First-principles data

Within r2SCAN, CaCuAgIn [F-43m] is found to have a formation energy relative to the convex hull of 133 meV per atom, a cohesive energy (E_coh) of 3.02 eV per atom, a density of states at the Fermi level of 0.41 per eV per atom, an unrenormalised electronic heat capacity coefficient of 3.88 mJ/(mol K²) and a mass per unit volume of 6.78 g/cc.